| Crystal | Space group | Method | net magnetization [μB/atom] |
|---|---|---|---|
| Ni2O7S | Pmn21, orthorhombic | r²SCAN+U | 0.00 |
| Ni2Co13 | P-1, triclinic | r2SCAN meta-GGA | 1.77 |